Calculated properties

Q: What does r²SCAN+rVV10 give for Rb5GaAs2 (space group R-3m)?
A: The occupied As 4s band center relative to the Fermi level is -10.87 eV, the arsenic 4p occupation number per atom is 4.2 and the occupied As 4p band center relative to the Fermi level is -2.69 eV.

Q: What does r²SCAN+rVV10 give for orthorhombic SnLa₆P₄ (space group Cmcm)?
A: The occupied Sn 5p band center relative to the Fermi level is -1.28 eV, the phosphorus 3p occupation number per atom is 3.8 and the occupied P 3p band center relative to the Fermi level is -2.37 eV.

Task: estimate the r²SCAN+rVV10 result for orthorhombic CsAuCmTe₃ (space group Cmcm).
Answer: Cm 5f band centre vs. EF (occupied states) -2.98 eV, tellurium 5s occupation number per atom 1.8, occupied Te 5s band center relative to the Fermi level -10.59 eV, tellurium 5p occupation number per atom 4.5 and occupied Te 5p band center relative to the Fermi level -1.88 eV

Task: estimate the r²SCAN+rVV10 result for monoclinic KGe₂Cl₆ (space group C2/m).
Answer: occupied Cl 3p band center relative to the Fermi level -3.36 eV

Task: estimate the r²SCAN result for hexagonal NiEr₂As₂ (space group P6₃/mmc).
Answer: occupied As 4p band center relative to the Fermi level -3.34 eV

Q: What does r²SCAN give for Y8CP3Se4 (space group R-3m)?
A: The occupied Se 4p band center relative to the Fermi level is -4.50 eV.

Q: What does r²SCAN give for rhombohedral Th₂CP (space group R3̄m)?
A: The occupied P 3p band center relative to the Fermi level is -2.78 eV.

Q: What does r²SCAN give for CuAmSe2 (space group P3m1)?
A: The occupied Se 4p band center relative to the Fermi level is -2.97 eV.

Task: estimate the r²SCAN result for tetragonal UAsSe (space group P4/nmm).
Answer: occupied As 4p band center relative to the Fermi level -3.09 eV, selenium 4p occupation number per atom 4.4 and occupied Se 4p band center relative to the Fermi level -3.53 eV

Task: estimate the r²SCAN result for ThV2Si2C (space group P4/mmm).
Answer: occupied Si 3p band center relative to the Fermi level -3.38 eV, carbon 2p occupation number per atom 3.2 and occupied C 2p band center relative to the Fermi level -3.79 eV

Q: What does r²SCAN+U give for monoclinic Pu₂SrRbI₈ (space group P2/m)?
A: The occupied I 5p band center relative to the Fermi level is -3.39 eV.

Q: What does r²SCAN give for tetragonal InCu₂SrS₄ (space group I4̄2m)?
A: The occupied S 3p band center relative to the Fermi level is -3.26 eV.

Q: What does r²SCAN+rVV10 give for orthorhombic BiInCa (space group Cmcm)?
A: The occupied Bi 6p band center relative to the Fermi level is -2.50 eV.

Q: What does r²SCAN+rVV10 give for monoclinic GaAu₂Br₆ (space group C2/c)?
A: The occupied Br 4p band center relative to the Fermi level is -3.37 eV.

Q: What does r²SCAN give for orthorhombic NiCe₃S₆ (space group Cmc2₁)?
A: The occupied S 3p band center relative to the Fermi level is -2.78 eV.

Q: What does r²SCAN give for Ba2CuTaS6 (space group P-3m1)?
A: The occupied S 3p band center relative to the Fermi level is -2.59 eV.